DFT results

| compound | symmetry | method | result |
|---|---|---|---|
| AuCu3-type TmIn$_3$ | - | r2SCAN | unit cell volume 95.76 Å³; number of atoms in the cell 4; volume per atom 23.94 Å³ |
| Zn2AsN3 | Cmc21 | PET-OMAD-S (machine-learned potential) | unit cell volume 278.1 Å³; number of formula units Z 4; volume per atom 11.59 Å³ |